- YGaCO (space group No. 166): DFT (r2SCAN) unit-cell volume (hexagonal axes) 327.6 Å³, number of formula units Z 6
- TiPt3CuAg (space group Pm): PET-OMAD-S (machine-learned potential) unit-cell volume (Z = 1) 87.36 Å³
- SrMgPd6 (space group P4/mmm): DFT-PBEsol unit-cell volume 131.4 Å³, number of atoms in the cell 8
- KYTe2 (space group R-3m): r2SCAN+rVV10 unit-cell volume (hexagonal axes) 419.4 Å³, number of atoms in the cell 12
- Y2Ni2O7 (space group No. 227): hybrid DFT (HSE06) unit-cell volume 930.5 Å³, number of atoms in the cell 88, volume per atom 10.57 Å³
- WS3 (space group No. 129): DFT-PBEsol unit-cell volume 233.0 Å³, number of atoms in the cell 8
- ScUCo3Ge (space group P63mc): AM05 unit-cell volume 164.9 Å³, number of atoms in the cell 12
- CsSn3Se6 (space group No. 162): r2SCAN+rVV10 unit-cell volume 345.0 Å³, number of atoms in the cell 10
- Sn2CGe (space group R3m): DFT-PBE unit-cell volume (hexagonal axes, 24 atoms) 557.0 Å³, volume per atom 23.21 Å³
- wurtzite AlSb: PET-OMat-S (machine-learned potential) unit-cell volume (Z = 2) 120.9 Å³
- ZnVO3 (space group Cmcm): PBE+U unit-cell volume (Z = 4) 288.4 Å³
- Sc2NbVSi2 (space group No. 115): r2SCAN+D3(BJ) unit-cell volume (6 atoms) 103.6 Å³